Computed values

Q: What does vdW-DF-cx give for TiPt3Si3Ge (Pm, no. 6)?
A: The unit cell volume is 126.0 Å³ and the number of formula units Z is 1.

Task: estimate the DFT-PBEsol result for ZnGeO3 (R-3, no. 148).
Answer: unit-cell volume (hexagonal axes) 603.2 Å³ and number of formula units Z 12

Task: estimate the PET-OMAD-S+D3(BJ) (machine-learned potential) result for β-ZnP2O6.
Answer: unit cell volume (72 atoms) 928.4 Å³

Q: What does SevenNet-0 (machine-learned potential) give for La2Y3LuO9 (P3m1, no. 156)?
A: The unit cell volume is 218.6 Å³ and the number of atoms in the cell is 15.

Q: What does MACE-MPA-0 (machine-learned potential) give for PbMn2Cl6 (P-31m, no. 162)?
A: The conventional cell volume is 240.2 Å³ and the number of atoms in the cell is 9.

Task: estimate the DFT (r2SCAN) result for Na2Sn3 (P2_1/m, no. 11).
Answer: cell volume (10 atoms) 322.4 Å³

Q: What does DFT-PBEsol give for SrAu2GeO4 (I222)?
A: The unit-cell volume is 255.9 Å³ and the number of atoms in the cell is 16.

Q: What does DFT (r2SCAN) give for InAlO3 (R-3)?
A: The conventional cell volume (hexagonal axes, 30 atoms) is 315.3 Å³ and the volume per atom is 10.51 Å³.

Task: estimate the DFT (r2SCAN) result for Sc6InS4 (Cmcm, no. 63).
Answer: unit-cell volume 856.2 Å³ and number of formula units Z 4

Q: What does hybrid DFT (HSE06) give for Sc3Pd2Ga3Si (P-62m, no. 189)?
A: The volume of the conventional unit cell is 156.9 Å³ and the number of formula units Z is 1.

Q: What does r2SCAN+rVV10 give for CaMgTe2 (R-3m, no. 166)?
A: The cell volume (hexagonal axes, Z = 3) is 347.0 Å³.

Q: What does hybrid DFT (HSE06) give for BP (R3m, no. 160)?
A: The volume of the conventional unit cell (hexagonal axes) is 208.3 Å³ and the number of atoms in the cell is 18.